Computed values

## C$_8$H$_{10}$N$_8$O$_4$Zn$_2$ (C2/c)
r²SCAN+rVV10 results
CBM effective mass: 5.80 m_e

## FrAgSnCl$_2$F$_4$ (C2)
r²SCAN results
CBM effective mass: 0.61 m_e

## CaAlAtO$_6$ (P-31c)
r²SCAN results
CBM effective mass: 0.75 m_e

## C5H6ClN3O (P21/c)
r²SCAN+rVV10 results
CBM effective mass: 7.10 m_e

## C$_8$H$_{10}$N$_2$O$_6$ (P1), at 1.5 GPa
r²SCAN+D3(BJ) results
CBM effective mass: 3.91 m_e

## CsLuO$_2$ (P6$_3$/mmc)
rMS-RPBEl results
CBM effective mass: 0.45 m_e

## Pb$_3$Ga$_3$Ge$_2$SbO$_{14}$ (P321)
r²SCAN results
CBM effective mass: 0.53 m_e

## Ga$_4$NbVP$_2$O$_{16}$ (I-4)
PBEsol results
CBM effective mass: 5.46 m_e

## K$_2$ZrTiO$_6$ (Cm), 1/1 superlattice
HSE06 results
CBM effective mass: 1.49 m_e

## AgCd2InO4 (I-42m)
HISS results
CBM effective mass: 0.24 m_e

## MgMnB$_2$O$_5$ (P-1)
r²SCAN+U results
CBM effective mass: 0.50 m_e

## Cu$_4$Sb$_4$Se$_3$STe$_4$ (Pm), -3% biaxial strain parallel to (001)
rev-vdW-DF2 results
CBM effective mass: 0.14 m_e

## NiS2 (R-3m)
r²SCAN+rVV10 results
CBM effective mass: 0.47 m_e

## Tb$_2$SiO$_4$Se (Pbcm)
r²SCAN results
CBM effective mass: 1.40 m_e

## In4AlGaP2As4 (Cm)
r²SCAN results
CBM effective mass: 0.06 m_e

## ZrTi2Ni4Sb4 (I-42m)
r²SCAN results
CBM effective mass: 1.20 m_e

## Ag$_3$PO$_4$ (C2/c)
r²SCAN results
CBM effective mass: 0.58 m_e

## Cs$_2$KInBrCl$_3$ (Pm)
PBEsol results
CBM effective mass: 0.64 m_e

## Mn5(HPO4)2(PO4)2·4H2O (C2/c)
r²SCAN+U results
CBM effective mass: 0.49 m_e

## MgZnCd$_5$Te$_7$ (Cm)
OFR2 results
CBM effective mass: 0.10 m_e

## LiAlB$_2$O$_5$ (C2/c)
r²SCAN results
CBM effective mass: 0.59 m_e

## K2HgSnTe2Se2 (Fmm2)
r²SCAN+rVV10 results
CBM effective mass: 0.37 m_e

## YNbO4 (P2/c)
EV93 results
CBM effective mass: 2.12 m_e

## Sr$_2$Fe$_2$OSe$_2$F$_2$ (I4/mmm)
r²SCAN results
CBM effective mass: 21.00 m_e

## C15H9ClO2 (P-1)
r²SCAN+rVV10 results
CBM effective mass: 5.00 m_e

## EuMg$_2$OsH$_8$ (P-3m1)
r²SCAN results
CBM effective mass: 0.69 m_e

## CsSnBrF2 (Cm)
r²SCAN+rVV10 results
CBM effective mass: 0.68 m_e

## KGaO$_2$ (I-42d)
PBEsol results
CBM effective mass: 0.38 m_e

## MoSeTe (Pm)
LDA results
remark: doubtful
CBM effective mass: 0.67 m_e

## CdZnTe$_2$ (P3m1)
r²SCAN+rVV10 results
CBM effective mass: 0.12 m_e

## InGa$_2$MoO$_6$ (C2/c)
r²SCAN+U results
CBM effective mass: 0.34 m_e

## Rb$_3$Sc(AsO$_4$)$_2$ (P-3m1)
r²SCAN results
CBM effective mass: 0.67 m_e